r2SCAN+rVV10 predicts that HgZnAs4 (F222) has a volume of the conventional unit cell of 556.1 Å³ and a number of formula units Z of 4. r²SCAN gives CdTl4Sb4Te (R3m) a unit cell volume (hexagonal axes) of 1116 Å³, a number of atoms in the cell of 30 and a volume per atom of 37.20 Å³. HSE06 predicts that MgHgTe2 (Amm2) has a volume of the unit cell of 1105 Å³ and a number of formula units Z of 8. PET-OMat-S (machine-learned potential) predicts that Fe2CoPd (P4/mmm) has a cell volume V of 50.74 Å³ and a number of atoms in the cell of 4. SevenNet-0 (machine-learned potential) predicts that Cu2GaInO4 (P-3m1) has a cell volume V of 102.3 Å³ and a number of formula units Z of 1. PET-OMat-S (machine-learned potential) gives ZrPdSi (P-62m) a unit cell volume of 150.0 Å³ and a number of atoms in the cell of 9. r2SCAN+U predicts that NiTiAsO6 (P-31c) has a volume of the conventional unit cell (Z = 2) of 181.4 Å³. r2SCAN+U gives Y24Cu7TiO48 (P1) a conventional cell volume of 1034 Å³ and a number of formula units Z of 1.